DFT results

Cu2PS4 (I-42m) by HSE06 hybrid DFT (remark: doubtful: it relaxed to a cell whose proportions differ from the given one's by over 8%; without LO-TO splitting) -> highest zone-center phonon 554 cm-1
K3NbSe4 (Pnma), Ba-for-K substitution (Ba_K), defect on 8d at 0.06, 0.55, 0.29, under the growth conditions where it forms most easily by r²SCAN+rVV10 with HSE06 band edges (remark: further charges may be stable) -> formation energy with Fermi level at valence band top (charge +1) -1.15 eV, formation energy with Fermi level at valence band top (charge 0) 0.84 eV
Ca4MnFe3O10 (P21/c) by r2SCAN meta-GGA -> mean field temperature 777 K, Curie Weiss temperature -745 K
CaSe2 (I4/mcm), T = 600 K by r2SCAN meta-GGA -> cubic forces at classical thermal displacements percent of harmonic 27, four phonon percent of heat carrying phonons scattering 13, tunnelling percent of conductivity 11
Hf4AgIn5 (P4/mmm) by r2SCAN meta-GGA -> absorption of a small sphere in water (400 to 700 nm) 12 μm²/μm³, absorption of a small sphere in water (700 to 1350 nm) 5.8 μm²/μm³
K4Si(P2S6)2 (C2/c) by r²SCAN+rVV10 -> calculated band gap 2.71 eV
Y3ScO6 (R-3), Y on Sc's site, site 3b at 0 0 0.5 by r²SCAN with HSE06 band edges -> transition level above valence band (0/-1) 5.75 eV, transition level below conduction band (0/-1) 0.47 eV, transition level above valence band (-1/-2) 6.00 eV, transition level below conduction band (-1/-2) 0.21 eV
Sc3BBi (Cmmm) by r2SCAN meta-GGA -> net spin moment (with spin-orbit coupling) 0.57 μB per formula unit
K3EuGe3O8(OH)2 (Pnma) by r2SCAN meta-GGA -> calculated band gap 0.76 eV
rock salt HfN, (110) surface plane, top layer HfN, then HfN by r2SCAN meta-GGA -> outer atoms move out from slab middle (Hf) -0.03 Å, outer atoms move out from slab middle (N) -0.12 Å
MgHg3ZnTe5 (R3m), +2.4% axial strain along [11-20] at fixed cross-section by r2SCAN meta-GGA -> lowest optical phonon at the zone centre (negative if imaginary) 17.17 cm⁻¹
Fm-3m NiSi2(110) on Fm-3m LiBr(100) by r²SCAN+rVV10 with HSE06 band edges (remark: this method failed a lab check: a barrier's change between two metals on one substrate) -> electron barrier 3.28 eV, hole barrier 2.85 eV
Sc4Au6CuAg (I4mm) by SevenNet-0 (machine-learned potential) -> formation energy -0.71 eV/atom
Au2SbTe (R3m) by r2SCAN meta-GGA -> unscreened plasma energy of free electrons 6.20 eV, least unscreened plasma energy over polarisations 5.85 eV, lowest plasmon 13.28 eV, plasmonic quality −ε1/ε2 at 633 nm 0.81, sunlight absorbed by an opaque piece 24 %, daylight through a 10 nm film 15 %
MgSO4 (Cmcm), N on O's site, site 8g at 0.23 0.46 0.25 by r²SCAN with HSE06 band edges (remark: further charges may be stable) -> unpaired electrons (charge 0) 1, unpaired electrons (charge -1) 0.00
rutile TiO2, Pd-for-Ti substitution (Pd_Ti) by DD-RSH-CAM (remark: further charges may be stable) -> transition level above valence band (0/-1) 2.03 eV, transition level below conduction band (0/-1) 2.04 eV, transition level above valence band (-1/-2) 2.17 eV, transition level below conduction band (-1/-2) 1.90 eV, transition level above valence band (-2/-3) 3.76 eV, transition level below conduction band (-2/-3) 0.31 eV